melt-quenched amorphous Si₂₀.₇Mg₈.₄P₆O₆₄.₉ | r²SCAN+rVV10 (remark: a learned potential made the glass) | dens.: 2.503 g/cm³ | Young's modulus E: 69.324 GPa | mean cation coordination number: 4.146 | bond length averaged over all bonds: 1.711 Å | energy of formation from the elements: -2.856 eV atom⁻¹
MgCdZn2S4 [P3m1], In substituting for Cd, 1 in 4 | r2SCAN meta-GGA | ΔE_sub: 1.31 eV
Pd7Ag3 [C2/m] | r2SCAN meta-GGA | palladium 4d density of states at the Fermi energy per eV per palladium atom: 1.13 | silver 4d density of states at the Fermi energy per eV per silver atom: 0.092
Co₅Ir [P-62m, No. 189] | r2SCAN meta-GGA | modulus of elasticity in shear: 101 GPa | elastic modulus: 266 GPa | ν: 0.32 | crystallographic density Dx: 11.8 g/cm³ | bulk modulus B: 245 GPa | universal anisotropy: 0.25
In₀.₁₈₇₅Al₀.₁₂₅Ga₀.₆₈₇₅N–AlN heterointerface on a (0001) GaN substrate | HSE06 + spin-orbit coupling (remark: this method failed a lab check: barrier for holes) | band offset VBM(first layer) − VBM(second layer): 0.593 eV
Rb4Ce3SmS8 [R-3m] | r²SCAN+rVV10 | E_hull: 1 meV atom⁻¹ | crystallographic density Dx: 4.15 g/cm³ | net magnetic moment excluding Sm 4f moments: 1 μB per formula unit
ScZrNi₂Sn₂ [R3m, No. 160] | r2SCAN meta-GGA | modulus of elasticity in shear: 59 GPa | elastic modulus: 152 GPa
β-Ga₂O₃, Mg atom occupying a Ga lattice site, site 4i at 0.34 0 0.19 | DD-RSH-CAM (remark: further charges may be stable) | (-1/0) charge transition level above the VBM: 2.20 eV | (-1/0) charge transition level below the CBM: 3.53 eV; vs expt.: Ga2O3 (β, C2/m): defect level above the valence band 1.1 eV (single crystal, for Mg, acceptor (0/-), level assumed equal to activation energy, resistivity activation energy), defect level above the valence band 1.05 eV (for Mg, acceptor, peak specific to Mg doping, approximate, PICTS)